DFT results

1. HgHfTe₂ [R3̄m]: optB88-vdW unit cell volume (hexagonal axes, Z = 3) 435.6 Å³
2. C6H2Br4 [P21/c]: PET-MAD-S 1.6+D3(BJ) (machine-learned potential) volume of the unit cell (Z = 2) 432.7 Å³